First-principles data

Q: What does DFT-r2SCAN give for MgAg$_3$ZnAl in Cmcm?
A: The V/N is 16.6 Å³ per atom.

Q: What does DFT-r2SCAN give for Ca$_3$CoIrO$_6$ in R-3c?
A: The formation energy from the elements is -2.23 eV/atom.

Q: What does r2SCAN+D4 give for Hg2SiO4 in Fddd?
A: The incompressibility is 80 GPa.

Task: estimate the r2SCAN+rVV10 shifted to the HSE06 gap result for ordered WSe$_{1.5}$S$_{0.5}$ in P-6m2.
Answer: zero-frequency electronic refractive index 3.45, electronic dielectric constant 11.9, n(589 nm) 4.28, optical anisotropy Δn in the long-wavelength limit 0.690, birefringence value (Δn) at λ = 589 nm 1.500 and direct absorption edge (α = 1 μm⁻¹) 1.86 eV

Q: What does r2SCAN with HSE06 band edges give for the $\mathrm{Li_{Ca}}$ defect in barium calcium tungsten oxide in I4/m?
A: The unpaired-electron count n$_{unp}$ at a net charge of +1 is 0.00, the unpaired-electron count n$_{unp}$ at a net charge of 0 is 1 and the unpaired-electron count n$_{unp}$ at a net charge of -1 is 0.00.

Task: estimate the DFT-r2SCAN result for V$_5$MnFe$_4$ in P4/mmm (remark: doubtful).
Answer: incompressibility 112 GPa

Q: What does r2SCAN+rVV10 shifted to the HSE06 gap give for KAg2Br3 in Pmmn?
A: The zero-frequency electronic refractive index is 1.94, the electronic dielectric constant is 3.75, the n(589 nm) is 1.99, the optical anisotropy Δn in the long-wavelength limit is 0.009, the birefringence value (Δn) at λ = 589 nm is 0.015 and the Abbe number is 24.

Task: estimate the DFT-r2SCAN result for Nb$_{13}$Rh$_3$ in Amm2.
Answer: σ$_{abs}$/V for a small spherical nanoparticle in water at λ = 400–700 nm 11 μm²/μm³ and σ$_{abs}$/V for a small spherical nanoparticle in water at λ = 700–1350 nm 2.9 μm²/μm³

Task: estimate the DFT-HSE06 result for CsMgPuS$_3$ in Cmcm.
Answer: calculated energy band gap 3.14 eV

Q: What does DFT-r2SCAN give for Cs$_4$Pa$_3$O$_{10}$ in I4/mmm?
A: The DOS-weighted average phonon frequency ω$_{av}$ is 219 cm⁻¹, the Debye temperature from the mean phonon frequency is 419 K, the max. phononic bandgap width is 0 cm⁻¹, the ZPE is 40.7 meV per atom and the specific heat at constant volume at 298 K is 0.273 J g⁻¹ K⁻¹.

Task: estimate the DFT-r2SCAN result for Ca2Ag6Ga3 in P-62m.
Answer: formation energy from the elements -0.21 eV/atom

Q: What does DFT-r2SCAN give for Ca2GeB2O7 in P-421m?
A: The Ge quadrupolar coupling magnitude is 25.4 MHz, the highest nuclear quadrupole resonance frequency of germanium is 4.23 MHz, the main component V$_{zz}$ of the EFG tensor at B is -1.31 ×10²¹ V/m², the asymmetry parameter of the electric field gradient at B is 0.47, the B quadrupolar coupling magnitude is 1.28 MHz and the highest nuclear quadrupole resonance frequency of boron is 0.665 MHz.